DFT results

[r2SCAN with HSE06 band edges] orthorhombic B5O12Tm3 (space group No. 53), C replacing O, 4g site at (0.25, 0.34, 0.25) (remark: further charges may be stable): unpaired electrons (charge +4) = 0.00, unpaired electrons (charge +2) = 0.00, unpaired electrons (charge +1) = 1, unpaired electrons (charge 0) = 0.00, unpaired electrons (charge -1) = 1, unpaired electrons (charge -2) = 0.00
[r2SCAN+rVV10 with HSE06 band edges] trigonal AgP2ScSe6 (space group No. 163), As replacing Se (remark: further charges may be stable): unpaired electrons (charge 0) = 1, unpaired electrons (charge -1) = 0.00